First-principles data

Crystal; Symmetry; Functional; Remark; Result
Rh3Sn; I4/mmm; PBEsol+DMFT; -; electronic heat capacity coefficient γ 19.716 mJ/(mol K²)
Zr7Zn; Fm-3m; r2SCAN; -; "energy above hull 136 meV/atom; cohesive energy 5.11 eV/atom; states at Fermi level 1.59 per eV per atom; unenhanced Sommerfeld coefficient 30.00 mJ/(mol K²); density 6.59 g/cm³"
Ti₂CrCoPt₂Al₂; P-4m2, tetragonal; r2SCAN; -; "energy above hull 33 meV/atom; cohesive energy 5.27 eV/atom; states at Fermi level 0.37 per eV per atom; unenhanced Sommerfeld coefficient 6.96 mJ/(mol K²); density 9.69 g/cm³; formation energy with spin-orbit coupling -0.754 eV/atom"
Zr₃Ir₆FeCo₂; C2/m, monoclinic; PBEsol+DMFT; not the ground state; electronic heat capacity coefficient γ 60.53 mJ/(mol K²)
BaCaMg₂Ag₄; R-3m, rhombohedral; r2SCAN; -; "energy above hull 36 meV/atom; cohesive energy 2.60 eV/atom; states at Fermi level 0.47 per eV per atom; unenhanced Sommerfeld coefficient 8.88 mJ/(mol K²); density 5.26 g/cm³"
Ti₆InSb; Pm-3, cubic; r²SCAN+DMFT at 600 K with a fixed double counting; -; "magnetic ions' share of the states at the poorer edge of the gap by DMFT, taken as 0 if there is no gap or a wide band sets it 0.00 %; electronic heat capacity coefficient by DMFT 37.36 mJ/(mol K²)"
SrRhCuGe₂; I-4m2, tetragonal; PBEsol+DMFT; -; electronic heat capacity coefficient γ 7.220 mJ/(mol K²)
Hf₂Ir₂Co₂SnAl; P-4m2, tetragonal; PBEsol+DMFT; -; electronic heat capacity coefficient γ 50.104 mJ/(mol K²)
Sc3Au2Al3; P-62m; r2SCAN; -; "energy above hull 93 meV/atom; cohesive energy 4.36 eV/atom; states at Fermi level 0.48 per eV per atom; unenhanced Sommerfeld coefficient 9.04 mJ/(mol K²); density 6.57 g/cm³; formation energy with spin-orbit coupling -0.669 eV/atom"
Zr₃AgN; Cmcm, orthorhombic; r2SCAN; -; "energy above hull 0.0 meV/atom; cohesive energy 5.83 eV/atom; states at Fermi level 0.66 per eV per atom; unenhanced Sommerfeld coefficient 7.80 mJ/(mol K²); density 7.42 g/cm³"
paramontroseite vanadium dioxide (VO2); -; PBEsol+DMFT; -; electronic heat capacity coefficient γ 27.159 mJ/(mol K²)
Ni4Se3S; Pmn21; r2SCAN; -; "energy above hull 54 meV/atom; cohesive energy 3.97 eV/atom; states at Fermi level 0.68 per eV per atom; unenhanced Sommerfeld coefficient 12.80 mJ/(mol K²); density 6.38 g/cm³"